WMoSb₂I₂ (#187) by DFT-LDA => cell volume 138.6 Å³, number of atoms in the cell 6
double perovskite Ba₂YBiO₆ (#225) by GGA-PBEsol => cell volume 628.6 Å³, number of atoms in the cell 40, volume per atom 15.71 Å³
HfRu3B (Pm-3m) by GGA-PBEsol => cell volume 67.50 Å³, number of formula units Z 1
La₂Th₅O₁₃ (#166) by r²SCAN => cell volume (hexagonal axes, Z = 3) 906.0 Å³
Ba₂Zr₃O₈ (#12) by r²SCAN => cell volume (26 atoms) 433.2 Å³
Ba2H2O2ClBr (P3m1) by SCAN0 => cell volume (8 atoms) 180.3 Å³, volume per atom 22.53 Å³
Sc₂Bi₂Te₃ (#166) by PBE+D3(BJ) => cell volume (hexagonal axes) 615.8 Å³, number of formula units Z 3
CrHf31N16 (Pm) by r²SCAN => cell volume (48 atoms) 729.1 Å³
CdZnSSe (#156) by GGA-PBEsol => cell volume 282.0 Å³, number of formula units Z 3, volume per atom 23.50 Å³
Ge₂SnN₄ (#6) by GGA-PBEsol => cell volume (Z = 2) 190.5 Å³
NaGaGe3 (Pnma) by rev-vdW-DF2 => cell volume 433.2 Å³, number of formula units Z 4, volume per atom 21.66 Å³
RbAuC₂ (#131) by SevenNet-0 (machine-learned potential) => cell volume 225.3 Å³, number of formula units Z 2